We ran r²SCAN + spin-orbit coupling on electrons in NiSi64 (P-43m, #215) (remark: The undoped crystal's own electrons and holes change the coefficient by 10 μV/K or more up to 10¹⁸ per cm³ at 600 K and up to 10¹⁹ at 900 K, and the second set's often at heavier doping and lower temperature too. Those values hang on the gap, and on giving electrons and holes the same relaxation time. HSE06 gives these bands a gap of 0.98 eV) and found that its (S²σ/τ)_max at room temperature subject to abs(S) ≥ 100 μV/K is 6.1 ×10¹⁰ W/(m K² s) and its (S²σ/τ)_max at T = 600 K subject to abs(S) ≥ 100 μV/K is 15 ×10¹⁰ W/(m K² s). When TiAgB (R3m) is calculated with DFT (r2SCAN), the ρλ along the worst axis is 78.1 ×10⁻¹⁶ Ω m². When Ag2Cs3Br6 (I4/mmm, #139) is calculated with r²SCAN+rVV10, the mean Cs Bader volume is 38.6 Å3, the mean Ag Bader volume is 20.5 Å3 and the mean Br Bader volume is 38.3 Å3. We ran r²SCAN+U on Rb3VP2O8 (P-3m1, #164) and found that its E_f is -2.54 eV atom⁻¹.